Simulation summary

Crystal, Symmetry, Method, Result
3R-MoS2, "R3m, no. 160", rev-vdW-DF2, "unit cell volume (hexagonal axes, 9 atoms) 160.0 Å³"
In4Se5S3, "Cm, no. 8", DFT (LDA), unit cell volume 563.8 Å³; number of atoms in the cell 24